Computed values

## WLi2KO3F3 (Immm, no. 71)
r2SCAN+rVV10 results
density: 4.61 g/cm³
cohesive energy: 5.18 eV/atom

## CoYSi2 (Cmcm, no. 63)
anisotropic Eliashberg theory in PBEsol results
superconducting temperature by anisotropic Eliashberg theory: 1.2 K

## CdPtSc (I4mm, no. 107)
r²SCAN results
phonon-limited resistivity at 300 K along the best direction: 25.51 μΩ cm
ratio of the highest to the lowest resistivity by direction: 2.78
phonon-limited resistivity at 77 K by Ziman's formula in r2SCAN: 7.08 μΩ cm
rise of the phonon-limited resistivity with temperature at 300 K in r2SCAN: 0.344 % per K
Drude lifetime of the electrons at 300 K in r2SCAN: 9.3 fs
plasma energy in r2SCAN: 4.02 eV

## Zn2SrSb2 (P-3m1, no. 164)
GGA-PBEsol results
remark: doubtful: the cell is unstable against strain in DFT
elastic constant C11: 89.57 GPa
elastic constant C12: 33.63 GPa
elastic constant C13: 28.34 GPa
elastic constant C33: 73.77 GPa
elastic constant C44: -17.83 GPa

## TiAlKO4 (P63, no. 173)
r²SCAN results
density: 2.61 g/cm³
energy above competing phases: 13 meV/atom
cohesive energy: 5.98 eV/atom

## NaLiI2O6 (Pc)
HSE results
calculated band gap: 3.4 eV

## UYAs2 (R-3m, no. 166)
r²SCAN results
calculated band gap: 0.0 eV

## CdLiKS2 (P2/m, no. 10)
r2SCAN+rVV10 results
energy of formation: -1.2 eV per atom